{"compound": "Fe2NiB2", "space_group": "P4/mbm", "method": "DFT (r2SCAN)", "L*": 77, "a*": 1, "b* (CIELAB color)": -1, "CIELAB chroma C*": 1}
{"compound": "Li-La-Bi compound LiLaBi2", "space_group": "No. 129", "system": "(1 0 2) facet", "method": "DFT (r2SCAN)", "surface energy per unit area [J m-2]": 0.6}
{"compound": "Ta-Co-Ni compound TaCoNi2", "space_group": "No. 59", "method": "DFT (r2SCAN)", "calculated bandgap [eV]": 0.0}
{"compound": "Ba-Ag-Zn-Al compound Ba2AgZn6Al", "space_group": "No. 12", "method": "DFT (r2SCAN)", "principal EFG component Vzz at the Al site [×10²¹ V/m²]": 1.13, "η of the EFG at Al": 0.40, "size of the Al NMR quadrupolar coupling CQ [MHz]": 4.00, "highest NQR transition frequency for Al [MHz]": 1.16}
{"compound": "AgInTeSe", "space_group": "No. 24", "system": "temperature: 900, bands: hse06, carriers: holes, doping: 19", "method": "perturbation theory (r2SCAN)", "high-frequency dielectric constant used as input to AMSET": 9.2}
{"compound": "magnesium cadmium zinc telluride MgCdZn2Te4", "space_group": "No. 121", "system": "(1 0 3) facet", "method": "r2SCAN+rVV10", "surface energy per unit area [J m-2]": 0.5}
{"compound": "rubidium silver telluride RbAgTe", "space_group": "No. 194", "method": "r2SCAN+rVV10", "shortest Ag–Te bond length [Å]": 2.77, "shortest Rb–Ag bond length [Å]": 3.74}
{"compound": "tantalum gold germanide Ta2Au2Ge", "space_group": "No. 127", "method": "DFT (r2SCAN)", "formation energy [eV per atom]": 0.3}